Computed values

Crystal; Symmetry; Case; Theory; Remark; Result
Sr2ScGaTe5; Cmc21; (010) surface, ending in half a plane of Te over Te; r2SCAN+rVV10; -; "filled surface states above valence top 0.67 eV; tensile surface stress averaged over directions 0.1 N/m"
(001)-oriented CuMg2GaS4 surface; I-42m; outermost layer a half-occupied layer of Mg, subsurface 2 S; DFT (r2SCAN); -; "filled surface states above valence top 0.37 eV; tensile surface stress averaged over directions -1.4 N/m"
disodium peroxide (Na2O2); P-62m; (10-10) surface plane, outermost layer Na, subsurface 2 O, Na and Na2O2; DFT (r2SCAN); -; "filled surface states above valence top 0.93 eV; tensile surface stress averaged over directions -0.7 N/m"
KAsOF4; P21/c; (11-1) surface, ending in F (out of 3 F) over 2 F (out of 3 F) and O; DFT (r2SCAN); -; "filled surface states above valence top 0.14 eV; tensile surface stress averaged over directions 0.2 N/m"
(010)-oriented α-La2W2O9 surface; -; outermost layer 2 O, subsurface La; DFT (r2SCAN); -; "filled surface states above valence top 0.46 eV; tensile surface stress averaged over directions 0.2 N/m"
B6As; R-3m; (01-12) surface, ending in 3 B over As; DFT (r2SCAN); -; "filled surface states above valence top 0.55 eV; empty surface states below conduction bottom 0.21 eV; tensile surface stress averaged over directions -0.8 N/m"
HfZrO4; Cmmm; (010) surface, ending in O over HfZrO2; DFT (r2SCAN); -; "filled surface states above valence top 0.27 eV; tensile surface stress averaged over directions 1.3 N/m"
CoFeO(PO4); Pnma; (100) surface, ending in O over Fe; r2SCAN+U; -; "filled surface states above valence top 0.75 eV; empty surface states below conduction bottom 0.49 eV; tensile surface stress averaged over directions 0.3 N/m"
(10-17)-oriented Ca2SeS surface; R-3m; outermost layer a half-occupied layer of Se, subsurface Ca; DFT (r2SCAN); -; "filled surface states above valence top 0.26 eV; tensile surface stress averaged over directions 0.3 N/m"
(21-31)-oriented willemite-type zinc orthogermanate surface; -; outermost layer Zn, subsurface Zn and O; DFT (r2SCAN); -; "filled surface states above valence top 0.62 eV; tensile surface stress averaged over directions 0.2 N/m"
(010)-oriented columbite nickel(II) niobate surface; -; outermost layer 6 O, subsurface Ni; r2SCAN+U; -; "filled surface states above valence top 0.15 eV; tensile surface stress averaged over directions -0.8 N/m"
(010)-oriented wurtzite-derived magnesium germanium nitride surface; -; outermost layer N, subsurface MgGe; DFT (r2SCAN); -; "filled surface states above valence top 0.27 eV; empty surface states below conduction bottom 0.30 eV; tensile surface stress averaged over directions -0.4 N/m"
(001)-oriented BaSc2(SeO3)4 surface; P-1; outermost layer a half-occupied layer of BaSc, subsurface 2 O; DFT (r2SCAN); -; "filled surface states above valence top 0.12 eV; empty surface states below conduction bottom 0.14 eV; tensile surface stress averaged over directions 0.7 N/m"
(010)-oriented BaMnS2 surface; Cmcm; outermost layer S, subsurface Ba; r2SCAN+rVV10; -; "filled surface states above valence top 0.50 eV; tensile surface stress averaged over directions -0.2 N/m"
(01-12)-oriented alpha-quartz-type gallium(III) arsenate surface; P3121; outermost layer O, subsurface O; DFT (r2SCAN); -; "filled surface states above valence top 0.41 eV; tensile surface stress averaged over directions -0.4 N/m"
yttrium aluminium monoclinic (Y4Al2O9); P21/c; (011) surface plane, outermost layer a half-occupied layer of O, subsurface a half-occupied layer of O and Al; DFT (r2SCAN); -; "filled surface states above valence top 0.96 eV; empty surface states below conduction bottom 0.96 eV; tensile surface stress averaged over directions 1.6 N/m"
(010)-oriented thortveitite-type dicalcium diarsenate surface; C2/m; outermost layer Ca, subsurface 2 O; DFT (r2SCAN); -; "filled surface states above valence top 0.26 eV; tensile surface stress averaged over directions 0.3 N/m"
(11-20)-oriented 2H-barium nickel trioxide surface; P63/mmc; outermost layer O, subsurface BaNiO; r2SCAN+U; -; "filled surface states above valence top 0.65 eV; tensile surface stress averaged over directions -0.2 N/m"
barium hafnium sulfide (BaHfS3); Pnma; (100) surface plane, outermost layer 2 S, subsurface Ba; DFT (r2SCAN); -; "filled surface states above valence top 0.31 eV; tensile surface stress averaged over directions 0.5 N/m"
(001)-oriented AsPO5 surface; P212121; outermost layer 2 O, subsurface As; DFT (r2SCAN); -; "filled surface states above valence top 0.76 eV; tensile surface stress averaged over directions -0.4 N/m"
(110)-oriented Sm2(CN2)3 surface; C2/m; outermost layer CN2, subsurface Sm; DFT (r2SCAN); 4f levels left out; "filled surface states above valence top 0.13 eV; tensile surface stress averaged over directions -0.1 N/m"
(103)-oriented matlockite-type praseodymium oxide chloride surface; -; outermost layer Cl, subsurface PrO; DFT (r2SCAN); 4f levels left out; "filled surface states above valence top 0.26 eV; empty surface states below conduction bottom 0.28 eV; tensile surface stress averaged over directions 1.1 N/m"
(11-20)-oriented LuCuO2 surface; P63/mmc; outermost layer LuCuO2, subsurface LuCuO2; DFT (r2SCAN); -; "filled surface states above valence top 0.33 eV; empty surface states below conduction bottom 0.24 eV; tensile surface stress averaged over directions -0.2 N/m"